Simulation summary

Formula & Symmetry & Theory & Result \\
\hline
CsKPaCl6 & P-31c & r2SCAN+rVV10 shifted to the HSE06 gap & refractive index at 589 nm (across c) 1.64; refractive index at 589 nm (along c) 1.62 \\
AgOSY & R3̄m & r2SCAN shifted to the HSE06 gap & refractive index at 589 nm (across c) 2.43; refractive index at 589 nm (along c) 2.67 \\
KCr2Cl6 & P-31m & r2SCAN+U+rVV10 shifted to the HSE06 gap & refractive index at 589 nm (across c) 1.82; refractive index at 589 nm (along c) 1.86 \\
Cl₄NbORb & C2 & r2SCAN+rVV10 shifted to the HSE06 gap & refractive index at 589 nm (along b) 1.91; refractive index at 589 nm (at 34° from c) 2.03; refractive index at 589 nm (at 15° from a) 2.06 \\
KFe2PdCl8 & C2/m & r2SCAN+U+rVV10 shifted to the HSE06 gap & refractive index at 589 nm (along b) 0.20; refractive index at 589 nm (at 4° from c) 1.99; refractive index at 589 nm (nearly perpendicular to the bc plane) 2.25 \\
BaCaFeSe₃ & Cmcm & r2SCAN+rVV10 shifted to the HSE06 gap & refractive index at 589 nm (along a) 2.47; refractive index at 589 nm (along b) 2.52; refractive index at 589 nm (along c) 2.40 \\
CoCu₂GeSe₄ & Pmn2₁ & r2SCAN shifted to the HSE06 gap & refractive index at 589 nm (along a) 3.29; refractive index at 589 nm (along b) 3.56; refractive index at 589 nm (along c) 3.46 \\
KNa4SnSb3 & P21/c & r2SCAN+rVV10 shifted to the HSE06 gap & refractive index at 589 nm (along b) 3.00; refractive index at 589 nm (at 8° from c) 3.01; refractive index at 589 nm (nearly perpendicular to the bc plane) 3.68 \\
La4CoO8 & C2/c & r2SCAN+U shifted to the HSE06 gap & refractive index at 589 nm (at 7° from a) 2.32; refractive index at 589 nm (along b) 2.32; refractive index at 589 nm (nearly perpendicular to the ab plane) 2.40 \\
CuO₃PbY & Cmcm & r2SCAN shifted to the HSE06 gap & refractive index at 589 nm (along a) 2.55; refractive index at 589 nm (along b) 2.58; refractive index at 589 nm (along c) 2.28 \\
C₂H₆Cd₃I₆N₂O₂ & Pnnm & r2SCAN+rVV10 shifted to the HSE06 gap & refractive index at 589 nm (along a) 2.08; refractive index at 589 nm (along b) 2.09; refractive index at 589 nm (along c) 2.09 \\
LaHAt2 & P63/mmc & r2SCAN+rVV10 shifted to the HSE06 gap & refractive index at 589 nm (across c) 2.51; refractive index at 589 nm (along c) 2.53 \\